Calculated properties

At the GGA-PBE level, HfZr2Se6 in Immm shows a unit cell volume of 425.3 Å³ and a number of atoms in the cell of 18. According to GGA-PBEsol, InSn in P3m1 has a unit cell volume of 103.5 Å³ and a number of formula units Z of 2. At the r2SCAN meta-GGA level, YMg4Rh5 in P4/mmm shows a unit cell volume of 157.9 Å³ and a number of atoms in the cell of 10. According to r2SCAN+rVV10, manganese(III) orthophosphate in C2221 has a unit cell volume of 301.7 Å³, a number of formula units Z of 4 and a volume per atom of 12.57 Å³. At the r2SCAN meta-GGA level, Y2Co15Cu2 in C2 shows a unit cell volume (38 atoms) of 483.4 Å³. According to B3LYP, Pb2HfO4 in Pbam has a unit cell volume (Z = 2) of 253.3 Å³ and a volume per atom of 18.09 Å³. According to PET-MAD-S 1.6 (machine-learned potential), W5Mo3 in P2 has a unit cell volume of 127.2 Å³ and a number of formula units Z of 1. According to HSE06 hybrid DFT, NaCu2 in Fd-3m has a unit cell volume (Z = 8) of 386.5 Å³ and a volume per atom of 16.11 Å³. At the rigid-ion Morse (force field) level, titanium(IV) oxide in P3221 shows a unit cell volume of 172.7 Å³ and a number of atoms in the cell of 9. At the AM05 level, Pt4Pd2Si3 in Amm2 shows a unit cell volume (18 atoms) of 252.8 Å³. According to PBE+D3(BJ), CdHgSe2 in R3m has a unit cell volume (hexagonal axes) of 349.2 Å³ and a number of formula units Z of 3. At the BEEF-vdW level, Mo2TiTe6 in C2/m shows a unit cell volume of 502.3 Å³, a number of formula units Z of 2 and a volume per atom of 27.90 Å³.